First-principles data

crystal, symmetry, system, method, remark, result
rhombohedral K5AlGe8, #166, -, DFT-r2SCAN, -, energy above hull (E_hull) 38 meV per atom; cohesive energy of the solid 2.99 eV per atom; crystal density 3.24 g/cm³
tetragonal Pd5Pt3, #119, -, DFT-r2SCAN, -, mean atomic volume 15.0 Å³/atom
MgZn2In2O6, R3m, -, MACE-MPA-0 (machine-learned potential), without LO-TO splitting, highest optical phonon frequency at Γ 653 cm-1
Y4Sc3, R-3, -, DFT-r2SCAN, -, mean atomic volume 29.6 Å³/atom
tetragonal SrLa2AlN, #123, -, r2SCAN+rVV10, -, mean atomic volume 26.9 Å³/atom
monoclinic MnAl2I6Br2, #12, -, r2SCAN+U+rVV10, -, energy above hull (E_hull) 16 meV per atom; crystal density 3.97 g/cm³; E_form (SOC) -0.861 eV per atom
stannite Ag2ZnSnS4(001) deposited on tetragonal BaTiO3(100), -, -, r2SCAN+rVV10, -, W_sep 0.82 J/m2; minimum atom–atom distance between film and substrate 2.51 angstrom; interface dipole Δ -0.20 eV
monoclinic Sc2WC2, #15, -, DFT-r2SCAN, -, rigidity modulus 113 GPa; Young modulus 275 GPa; transverse contraction ratio 0.21; crystal density 7.07 g/cm³; inverse volume compressibility 154 GPa; universal anisotropy index (5G_V/G_R + K_V/K_R − 6) 0.41
orthorhombic ZnPt2RhO6, #65, -, DFT-r2SCAN, -, average spin moment per Rh atom including induced moments 0.38 μ_B
cubic TiFeCoGe, #216, -, the RPA on formation and cohesion (on r2SCAN's orbitals), from hcp Ti and ferromagnetic hcp Co, E_f (RPA) -0.346 eV per atom
orthorhombic ordered Ga0.75Al0.25P0.5Sb0.5, #35, [001] axis strained uniaxially by +4.5%, DFT-r2SCAN, -, min. optical phonon freq. at Γ (imag. as negative) 72.56 cm-1
GaN covered by BO1.09N0.27, -, -, r2SCAN with hybrid band edges, a learned potential made the glass, "valence band offset (VBO, barrier for holes) 0.941 eV"